First-principles data

Task: estimate the r2SCAN+rVV10 result for orthorhombic AlInS3 (Cmc21).
Answer: hole mass in the heaviest direction 3.34 mₑ, holes' distance to the next band at their edge 0.47 eV, electrons' least distance to the next band, among the states near their edge 0.81 eV, holes' least distance to the next band, among the states near their edge 0.06 eV and mean hole mass within the layers 1.90 mₑ

Q: What does linear response in PBEsol give for hexagonal ZnBeZr (P63mc)?
A: The electron-phonon coupling λ is 0.25.

Task: estimate the DFT-PBE result for Ti2Ag (I4/mmm) (+3% biaxial strain in the (001) plane, other dimensions held).
Answer: calculated band gap 0.0 eV

Q: What does Stillinger-Weber (force field) give for rhombohedral ZnHgSSe (R3m)?
A: The bulk modulus is 68 GPa.

Q: What does r2SCAN+rVV10 give for trigonal Zr2CHF (P3m1)?
A: The net moment is 0.0 μB per atom.

Q: What does DFT (LDA) give for Heusler LuPd2In (Fm-3m)?
A: The volume is 18 Å³ per atom.

Task: estimate the DFT-HSE06 result for orthorhombic BaSeF (Cmce).
Answer: calculated band gap 2.0 eV

Q: What does DFT-r2SCAN give for hexagonal NbCrN2 (P63/mmc)?
A: The energy of formation is -1.0 eV per atom.

Task: estimate the DFT-r2SCAN result for the (11-20) surface of CuCrS2 (R3m) (6.9 Å film).
Answer: surface ionization energy 5.2 eV

Task: estimate the DFT-r2SCAN result for tetragonal Pb3IrSr (I4mm).
Answer: highest vibration at Γ, without the longitudinal shift 166 cm⁻¹, lowest optical vibration 37 cm⁻¹ and frequency of Sr in step with its own copies 74 cm⁻¹

Q: What does DFT-PBEsol give for tetragonal GaHf2 (I4/mcm) (remark: without LO-TO splitting)?
A: The top optical phonon is 242 cm⁻¹.

Task: estimate the DFT-PBEsol result for wurtzite aluminium nitride.
Answer: shear modulus (Hill average) 119.8 GPa, Young's modulus (Hill average) 300.1 GPa, elastic constant C11 381.4 GPa, elastic constant C12 137.6 GPa, elastic constant C13 107.4 GPa and elastic constant C33 355.6 GPa
In the lab, it shows a shear modulus of 130 GPa, a Young's modulus of 350 GPa (typical value), a C11 of 410 GPa (wurtzite, 300 K), a C12 of 140 GPa, a C13 of 98.9 GPa (single crystal, ultrasonic pulse-echo) and a C33 of 389 GPa (wurtzite, 298 K).

Task: estimate the r2SCAN+rVV10 result for monoclinic BiNa2Sb (P21/c).
Answer: volume 30 Å³ per atom

Q: What does r2SCAN+rVV10 give for beta-dipotassium ditelluride (P63/mmc)?
A: The energy of formation is -1.0 eV per atom.

Q: What does MACE-MPA-0 (machine-learned potential) give for breithauptite (NiSb) (P63/mmc)?
A: The elastic constant C44 is 65.30 GPa, the Poisson's ratio (Hill average) is 0.276, the longitudinal speed of sound in a polycrystal is 4.680 km/s, the transverse speed of sound in a polycrystal is 2.605 km/s and the elastic Debye temperature is 331.1 K.

Q: What does DFT-PBEsol give for purple plague (AuAl2) (Fm-3m) (+2% biaxial strain in the (001) plane)?
A: The resistivity times mean free path, ρλ (in the basal plane) is 9.973 10⁻¹⁶ Ω m², the resistivity times mean free path, ρλ (along c) is 10.95 10⁻¹⁶ Ω m², the energy relative to the unstrained cell is 5.450 meV/atom and the mean in-plane stress, positive in tension is 2.574 GPa.

Task: estimate the DFT (LDA) result for Pd2Ge (P63/mmc).
Answer: density of states within about 0.2 eV of the Fermi level 0.571 states/eV per atom

Task: estimate the r2SCAN+rVV10 result for orthorhombic Ga2Zn2Ca3 (Immm).
Answer: highest plasma frequency of any direction 5.86 eV and difference between the highest and the lowest plasma frequency 4.01 eV

Q: What does DFT-PBE give for orthorhombic Be2Ni (Fddd)?
A: The calculated band gap is 0.0 eV.

Q: What does r2SCAN+rVV10 give for anti-Ruddlesden-Popper Ba4Sb2O?
A: The hole mass in the heaviest direction is 4.47 mₑ, the holes' distance to the next band at their edge is 0.00 eV, the electrons' least distance to the next band, among the states near their edge is 0.43 eV, the holes' least distance to the next band, among the states near their edge is 0.00 eV, the distance from the electrons' edge to the other spin's is 0.00 eV and the distance from the holes' edge to the other spin's is 0.00 eV.

Q: What does DFT-PBE give for Mg2AlNbO6 (R3)?
A: The volume is 10 Å³ per atom.

Task: estimate the DFT-PBEsol result for rhombohedral Ba2N (dibarium nitride) (R-3m) (+1% isotropic strain within the (0001) plane).
Answer: lowest optical phonon at the zone centre (negative if imaginary) 59.69 cm⁻¹

Task: estimate the DFT-r2SCAN result for tetragonal AlBaGe (I41md).
Answer: density of states within about 0.2 eV of the Fermi level 0.591 states/eV per atom

Q: What does DFT-r2SCAN give for β-brass (ZnCu) (Pm-3m) (+2% isotropic strain within the (111) plane) (remark: without LO-TO splitting)?
A: The top optical phonon is 215 cm⁻¹.

Task: estimate the r2SCAN+rVV10 result for NbO2I (Pnma) (remark: without LO-TO splitting).
Answer: top optical phonon 765 cm⁻¹

Task: estimate the DFT-PBEsol result for fcc calcium metal (Fm-3m).
Answer: density of states within about 0.4 eV of the Fermi level 1.177 states/eV per atom, shear modulus (Hill average) 8.30 GPa, Young's modulus (Hill average) 21.58 GPa, elastic constant C11 22.86 GPa, elastic constant C12 15.53 GPa and elastic constant C44 14.21 GPa
When it is measured, the shear modulus is 7.4 GPa (fcc), the Young's modulus is 21 GPa (fcc), the C11 is 22.8 GPa (single crystal), the C12 is 18 GPa and the C44 is 14 GPa (single crystal).

Q: What does DFT-r2SCAN give for cubic SnRuPa (F-43m) (remark: the magnetic order is undecided)?
A: The largest atomic moment is 0.22 μB, the magnetisation is 0.11 T, the size of the spin polarisation at Fermi level is 26 % and the lead of parallel spins over the best other order is 2 meV per magnetic atom.

Q: What does PET-OMAD-S (machine-learned potential) give for tetragonal Cu2Sc (I4/mmm) (remark: without LO-TO splitting)?
A: The top optical phonon is 266 cm⁻¹.

Task: estimate the DFT-PBEsol result for CsCl-type FeTi (at the lattice parameters of TiRe).
Answer: bulk modulus 96 GPa

Q: What does DFT-PBEsol give for rhombohedral InGaN2 (R-3m)?
A: The bulk modulus is 202 GPa.

Task: estimate the DFT-r2SCAN result for KNaRh4As4 (P4/mmm).
Answer: density 6.31 g/cm³, energy above competing phases 0 meV/atom, cohesive energy 4.18 eV/atom and states at Fermi level 0.30 per eV per atom

Task: estimate the DFT-PBE result for hcp elemental silver (remark: doubtful).
Answer: mean Fermi velocity 13.39 10⁵ m/s